La5Ge2Te [#69], neutral V_Ge center (site 1 of 2), 32-site supercell, all Δμ = 0 relative to the elemental phases by HSE06 (remark: doubtful: it includes the strain energy of another functional's geometry) → E_f 2.69 eV
InAlP2 [#115], electron transport by r2SCAN with spin–orbit coupling → max. power factor/τ (T = 300 K) 12 ×10¹⁰ W/(m K² s), max. power factor/τ (T = 600 K) 42 ×10¹⁰ W/(m K² s), max. power factor/τ (T = 900 K) 88 ×10¹⁰ W/(m K² s)
RbK2LaBr6 [#146], in the unit cell of RbK2LaI6 by r2SCAN → frequency of the lowest Γ-point optical mode (negative values denote imaginary frequencies) 19.92 cm^-1, mean electronic dielectric constant ε∞ 2.257, directionally averaged long-wavelength refractive index 1.502, birefringence Δn (ne − no) -0.005
CaCdAg4 [#216] by HSE06 (remark: doubtful: it includes the strain energy of another functional's geometry) → formation enthalpy -0.19 eV/atom